Simulation summary

Crystal	Space group	Method	Remark	Result
C12H13F3N2O5	P1	r2SCAN+rVV10	-	conventional cell volume 315.7 Å³; number of atoms in the cell 35
NiFe	Pm-3m	PBEsol	-	conventional cell volume (Z = 1) 22.05 Å³
NpGa6	P4/mmm	PBEsol	-	conventional cell volume 199.8 Å³; number of formula units Z 1
Mn11FePt4Pd2Ni2	I4mm	r²SCAN	doubtful: it relaxed to a cell whose proportions differ from the given one's by over 8%	conventional cell volume (Z = 2) 575.2 Å³; volume per atom 14.38 Å³